Simulation summary

Compound	Symmetry	Case	Method	Remark	Result
MgIr2O6	P321	-	r²SCAN	-	net magnetic moment 0.00 μB per atom
21R-SiC	R3m	at 600 K	r²SCAN	-	cubic forces at classical thermal displacements percent of harmonic 14; four phonon percent of heat carrying phonons scattering 3; tunnelling percent of conductivity 1
orthorhombic InGaAlSb3	Imm2	-	HSE06 + spin-orbit coupling	-	undoped carriers of each sign (600 K) 5.4e+15 per cm³; undoped carriers of each sign (900 K) 1.7e+17 per cm³
orthorhombic Y2GaAl4Si	Amm2	-	r2SCAN+SOC	-	density of states within about 0.2 eV of the Fermi level 0.221 states/eV per atom
tetragonal BaZn9Al2	I4_1/amd	-	r²SCAN	-	quadrupole coupling size (Al) 5.22 MHz; highest NQR line (Al) 1.44 MHz
NaOsH2Br8	C2/m	-	r2SCAN+rVV10	-	calculated band gap 0.67 eV
rhombohedral Tl4Ce3YS8	R-3m	-	r2SCAN+rVV10	-	sizes of spin moments (with spin-orbit coupling, Ce) 0.98 μB; net spin moment (with spin-orbit coupling) 2.97 μB per formula unit
monoclinic MgZnS2	Cm	-	r²SCAN	-	largest Pockels coefficient 1.08 pm/V; largest n3r 10.5 pm/V; largest n3r over the permittivity along the field 1.43 pm/V
C6H4ClNO	P21	at 1.5 GPa	r2SCAN+D4	doubtful	mean electron effective mass 5.11 electron masses
rhombohedral Cu2MoI6	R-3	-	SOGGA	doubtful: it includes the strain energy of another functional's geometry	formation energy -0.28 eV per atom
Heusler Ni2HfAl	Fm-3m	-	vdW-DF2	-	spin moment of Ni 0.00 μB
hexagonal CoNiGe	P6_3/mmc	-	r²SCAN	-	density 9.05 g/cm³; energy above competing phases 44 meV/atom; cohesive energy 4.55 eV/atom; states at Fermi level 0.24 per eV per atom
tetragonal Cu2Co3O4	I-42m	-	r2SCAN+U	-	largest atomic moment 2.51 μB; magnetisation 0.00 T; lead of parallel spins over the best other order -25 meV per magnetic atom
tetragonal NbAgGe2	P4/nmm	-	HSE03	-	volume 16.7 Å³ per atom
rhombohedral In2PAs	R3m	-	PET-OMat-S (machine-learned potential)	-	volume 28.0 Å³ per atom
triclinic C16H20Br4CdN6O8	P-1	-	r2SCAN+rVV10	-	hole mass (at 5° from b) 2.3 m_e; hole mass (at 19° from [1−11]) 6.2 m_e; hole mass (at 9° from [10−1]) 31 m_e
monoclinic SrMgZn3O5	Cm	-	r²SCAN	doubtful	hole mass (harmonic mean over directions) 0.943 m_e
monoclinic SnGeTe2(0 1 0)	Pm	-	r2SCAN+rVV10	-	surface energy 0.39 J/m²
orthorhombic Ba2BeP2	Ibam	at T = 600 K	r2SCAN+rVV10	-	lattice thermal conductivity 1.5 W/(m K); isotopically pure lattice thermal conductivity 1.5 W/(m K); lattice thermal conductivity in 100 nm grains 1.2 W/(m K); lattice thermal diffusivity 0.99 mm²/s; isochoric heat capacity 1.53 MJ/(m³ K); heat capacity weighted anharmonic linewidth percent of frequency 4.8
orthorhombic Mn3Zn5	Cmmm	-	r²SCAN	-	volume 14.1 Å³ per atom
triclinic Pr2RhNpO8	P-1	-	r²SCAN	4f levels left out	energy above hull 4 meV/atom; density 7.06 g/cm³; net moment without 4f moments 0.00 μB per formula unit
triclinic Fe5(TeO3)6Cl2	P1	-	r2SCAN+U+rVV10	-	gap slope with pressure 2.7 meV/GPa; calculated gap slope with log volume -0.15 eV; calculated least direct gap slope with log volume -0.09 eV; log moment slope with log volume 0.03; hydrostatic bulk modulus 58.0 GPa
monoclinic As4S5 (tetraarsenic pentasulfide)	P2_1/m	-	rVV10	without LO-TO splitting	highest zone-center phonon frequency 348 cm⁻¹
rhombohedral MgZnSe2	R3m	Zn_Se, Wyckoff position 3a (0, 0, 0.13)	HSE06	-	transition level above valence band (+2/+1) 1.53 eV; transition level below conduction band (+2/+1) 1.23 eV; transition level above valence band (+1/0) 1.87 eV; transition level below conduction band (+1/0) 0.90 eV; transition level above valence band (0/-1) 2.59 eV; transition level below conduction band (0/-1) 0.18 eV